With PBE+D3(BJ), we obtain for K4AgAuP2 [C2/m, no. 12] a conventional cell volume of 427.2 Å³ and a number of atoms in the cell of 16.
With GGA-PBEsol, we obtain for cobalt(III) fluoride [R-3c, no. 167] (remark: doubtful) a conventional cell volume (hexagonal axes) of 266.8 Å³ and a number of atoms in the cell of 24.
Calculations on Zr3W2C4 [P-3m1, no. 164] with r²SCAN yield a conventional cell volume (9 atoms) of 114.9 Å³.
Calculations on bismuth orthoniobate [C2/c, no. 15] with r²SCAN+rVV10 yield a conventional cell volume of 312.7 Å³ and a number of formula units Z of 4.
With r²SCAN+rVV10, we obtain for Cs2Be7FeHf8Te8 [P1, no. 1] a conventional cell volume (26 atoms) of 630.2 Å³.
Calculations on Hf2ZrWN4 [P2/m, no. 10] with GGA-PBEsol yield a conventional cell volume of 88.59 Å³ and a number of atoms in the cell of 8.
With r²SCAN+rVV10, we obtain for BaTe6 [P2_1/m, no. 11] a conventional cell volume of 508.9 Å³, a number of atoms in the cell of 14 and a volume per atom of 36.35 Å³.
With r²SCAN+rVV10, we obtain for CsNb16Si4Te16 [P4/m, no. 83] a conventional cell volume (Z = 1) of 1043 Å³.
With GGA-PBEsol, we obtain for AgSi4 [Fmmm, no. 69] a conventional cell volume (20 atoms) of 346.5 Å³ and a volume per atom of 17.32 Å³.
Calculations on double perovskite Cs2CuSbCl6 with GGA-PBEsol yield a conventional cell volume (40 atoms) of 1082 Å³.
With r²SCAN, we obtain for Ba2CdH6 [Fm-3m] a conventional cell volume (Z = 4) of 546.1 Å³ and a volume per atom of 15.17 Å³.
Calculations on IrNi2Cu [Pmmm] with GGA-PBEsol yield a conventional cell volume (4 atoms) of 46.63 Å³ and a volume per atom of 11.66 Å³.
With r²SCAN, we obtain for zinc indium selenide [I-4, no. 82] a conventional cell volume of 384.4 Å³ and a number of formula units Z of 2.
Calculations on LiVPO [Pmma, no. 51] with PET-OMat-S (machine-learned potential) (remark: doubtful: it relaxed to a cell whose proportions differ from the given one's by over 8%) yield a conventional cell volume (8 atoms) of 113.9 Å³.
With GFN1-xTB (tight binding), we obtain for Pd [Fm-3m] a conventional cell volume (4 atoms) of 63.30 Å³ and a volume per atom of 15.83 Å³.
With PBE+D3, we obtain for zinc-blende gallium(III) phosphide a conventional cell volume (Z = 4) of 166.4 Å³.